Calculated properties

Zn₂Pt₂Ba₃ in Immm | r²SCAN | width of the hyperbolic frequency range 0.00 eV | mean imaginary part of the interband dielectric function from 800 to 2500 nm 26
La₂SrS₂F₄ in I4/mmm, sulfur on the fluorine site, in the growth limit that most favours this defect | r2SCAN with HSE06 band edges | defect formation energy at the valence band maximum (q = +1) 0.85 eV | defect formation energy at the valence band maximum (q = 0) 1.81 eV | defect formation energy at the valence band maximum (q = -1) 3.07 eV
TlCdMoF7 in Cmcm | r2SCAN+U | electron effective mass m_n* (density of states) 3.1 mₑ | effective conduction band density of states (300 K) 1.4e+20 cm⁻³ | separation between the lowest conduction band and the next one of the same spin 0.00 eV | spin splitting between the conduction band edges 0.61 eV | effective hole mass 12 mₑ | density of states effective mass of holes 8.7 mₑ
Au₇Ba₂Ge in P4̄m2 | r²SCAN | avg. Bader vol. (Ba) 26.2 Å³ | avg. Bader vol. (Au) 24.5 Å³ | avg. Bader vol. (Ge) 20.6 Å³
BiIrP in P2₁/c | r2SCAN shifted to the HSE06 gap+SOC | long-wavelength refractive index 5.13 | clamped-ion dielectric permittivity ε(∞) 26.4 | optical constant n at 589 nm 4.68 | long-wavelength birefringence 0.705 | Δn at 589 nm 0.698 | E_onset (direct absorption, α = 1/μm) 0.54 eV
Na3Sr3SbAs2 in P-62m | r2SCAN+rVV10 | distance to the convex hull 10 meV per atom | cohesive energy 3.06 eV atom⁻¹ | density 3.96 g/cm3 | formation energy per atom including spin-orbit coupling -1.049 eV atom⁻¹
In₃As₂Sb(110) in Cmc2₁, 4.3-Å-thick slab | GGA-PBEsol | surface ionization energy 5.21 eV
hexagonal C(0001)/AlInAs₂(100) [zincblende (110)] interface | r2SCAN+rVV10 with HSE06 band edges (remark: this method failed a lab check: a barrier's change between two metals on one substrate) | Schottky barrier height for electrons 0.468 eV | Schottky barrier height for holes 0.930 eV
Pm-3m LuMg(110) on Pnma NdGaO3(100) | r2SCAN+rVV10 | shortest distance across the interface 2.08 Å | dipole potential step across the interface 0.291 eV
MgCa₃Se₄ in P4/mmm | r2SCAN+rVV10 | constant-volume specific heat (Cv, 298 K) 0.412 J g⁻¹ K⁻¹
Sc₆TeSe₅ in C2/m | r²SCAN | light transmittance τ_v of a 10 nm layer 75 % | width of the hyperbolic frequency range 0.00 eV | mean imaginary part of the interband dielectric function from 800 to 2500 nm 20
NaFrH₂(100) in P4/nmm, 4.5-Å-thick slab | MS-PBEl (remark: doubtful: it includes the strain energy of another functional's geometry) | specific surface energy 0.14 J/m²